Calculated properties

HfVMn [Amm2, #38] | DFT (r2SCAN) | energy above the ground-state hull 58 meV/atom | cohesive energy E$_c$ 4.88 eV/atom | DOS(E$_F$) 0.92 per eV per atom | band value of the electronic specific heat coefficient 6.48 mJ/(mol K²) | density 9.95 g/cm3 | formation energy per atom including spin-orbit coupling -0.135 eV/atom